Computed values

PBEsol gives SrHfTaVCo2RuSb4 (space group No. 160) a magnetic moment of 0.0 μB/atom.

r2SCAN predicts that CaNb2O6 (space group C2/m) has a magnetic moment of 0.0 μB/atom.

r2SCAN gives Hf5PdSb3 (space group No. 193) a magnetic moment of 0.0 μB/atom.

r2SCAN+rVV10 gives PaSb2 (space group P4/nmm) a magnetic moment of 0.0 μB/atom.